ordered Ge₀.₅Sn₀.₅Te₀.₂₅S₀.₂₅Se₀.₅ (No. 8)
functional: r2SCAN
remark: doubtful: the gap is so narrow that the bands may be inverted
CBM effective mass: 0.21 m_0

CsKNaH3 (P21/m)
functional: r2SCAN
CBM effective mass: 0.62 m_0

SnSe (P21/m), -3% uniaxial strain along [100]
functional: HSE06
CBM effective mass: 0.21 m_0

Sr₆ZrO₈ (No. 225)
functional: r2SCAN
CBM effective mass: 0.53 m_0